Calculations on LiCu2SbS4 in I-42m with r²SCAN yield a heat capacity at constant volume (50 K) of 52.8 J/(mol K), a heat capacity at constant volume (100 K) of 105.6 J/(mol K), a heat capacity at constant volume (200 K) of 161.6 J/(mol K), a heat capacity at constant volume (298 K) of 180.0 J/(mol K), a heat capacity at constant volume (600 K) of 194.4 J/(mol K) and a heat capacity at constant volume (1000 K) of 197.6 J/(mol K).
With r²SCAN, we obtain for Mg8Rh4B in Fd-3m a heat capacity at constant volume (50 K) of 74 J/(mol K), a heat capacity at constant volume (100 K) of 176 J/(mol K), a heat capacity at constant volume (200 K) of 263 J/(mol K), a heat capacity at constant volume (298 K) of 292 J/(mol K), a heat capacity at constant volume (600 K) of 316 J/(mol K) and a heat capacity at constant volume (1000 K) of 321 J/(mol K).
Calculations on Sr2Cu2ZnO2S2 in I4/mmm with r²SCAN yield a heat capacity at constant volume (50 K) of 65.7 J/(mol K), a heat capacity at constant volume (100 K) of 131.4 J/(mol K), a heat capacity at constant volume (200 K) of 185.4 J/(mol K), a heat capacity at constant volume (298 K) of 204.3 J/(mol K), a heat capacity at constant volume (600 K) of 218.7 J/(mol K) and a heat capacity at constant volume (1000 K) of 222.3 J/(mol K).
Calculations on CsAu3S2 in P-3m1 with r2SCAN+rVV10 yield a heat capacity at constant volume (50 K) of 82.8 J/(mol K), a heat capacity at constant volume (100 K) of 106.8 J/(mol K), a heat capacity at constant volume (200 K) of 132.0 J/(mol K), a heat capacity at constant volume (298 K) of 140.4 J/(mol K), a heat capacity at constant volume (600 K) of 147.0 J/(mol K) and a heat capacity at constant volume (1000 K) of 148.8 J/(mol K).